| Crystal | Symmetry | Method | Largest atomic magnetic moment [Bohr magnetons] | J_s [T] | Energy of the lowest non-ferromagnetic order relative to the ferromagnetic state [meV per magnetic atom] |
|---|---|---|---|---|---|
| BaMoO3 | P4/mbm | r²SCAN+U | 1.01 | 0.00 | -173 |
| CrCuO4 | Cmcm, orthorhombic | r²SCAN+U | 0.68 | 0.00 | -6 |